Simulation summary

We ran r2SCAN on SrCo3Ge2 (space group #194) and found that its EFG tensor eigenvalue Vzz for Sr is -2.45 ×10²¹ V/m², its ηQ(Sr) is 0.00, its unsigned quadrupole coupling constant (QCC) of Sr is 18.1 MHz, its position of the highest-frequency peak in the strontium NQR spectrum is 3.01 MHz, its EFG tensor eigenvalue Vzz for Ge is -2.53 ×10²¹ V/m² and its ηQ(Ge) is 0.00. When Sm2Al3Ge4 (space group #64) is calculated with r2SCAN, the reflectivity (450 nm) is 61 %, the reflectivity (550 nm) is 63 %, the reflectivity (633 nm) is 62 % and the reflectivity (650 nm) is 62 %. We ran PET-OMAD-S (machine-learned potential) on W4MoC5 (space group Amm2) and found that its arithmetic mean of the Voigt and Reuss shear moduli is 246.0 GPa, its isotropic Young's modulus in the Voigt–Reuss–Hill (VRH) scheme is 600.8 GPa, its ν (Hill average) is 0.221, its vL (polycrystal) is 6.910 km/s, its transverse elastic wave velocity in the polycrystal is 4.135 km/s and its Debye characteristic temperature from elastic data is 626.4 K. We ran r2SCAN+rVV10 on TaNb2S6 (space group C2/m) and found that its ρ × λ (worst axis) is 192 ×10⁻¹⁶ Ω m². When an atomically thin sheet of ordered MgBr0.5I1.5 (space group #6) (number of layers: 1) is calculated with HSE06+D3, the energy of cleavage is 0.13 J/m^2. When amorphous Zr93Nb7 oxide is calculated with r2SCAN+rVV10 (remark: a learned potential made the glass), the mass density (ρ) is 5.506 g/cm³, the Young's modulus E is 140.179 GPa, the average cation coordination number is 6.569, the average nearest-neighbor bond length is 2.122 angstrom and the ΔE_form is -3.601 eV/atom. We ran r2SCAN on Pd3Te8 (11-20) (space group #148) and found that its γ_surf is 0.32 J/m^2. When (H3O)Nd(SO4)2 (space group #14) is calculated with r2SCAN+rVV10, the √⟨u²⟩ per Cartesian component for Nd at 0 K is 0.033 angstrom, the √⟨u²⟩ per Cartesian component for H at 0 K is 0.153 angstrom, the √⟨u²⟩ per Cartesian component for S at 0 K is 0.042 angstrom and the √⟨u²⟩ per Cartesian component for O at 0 K is 0.064 angstrom.